DFT results

| Formula | Space group | Method | Result |
|---|---|---|---|
| Mg3MoP4 | Pmn21, orthorhombic | PET-OMAD-S (machine-learned potential) | unit-cell volume 375.4 Å³; number of atoms in the cell 16 |
| CuAu-ordered GaSb0.5As0.5 | P-4m2, tetragonal | HSE06 | unit-cell volume (4 atoms) 103.5 Å³ |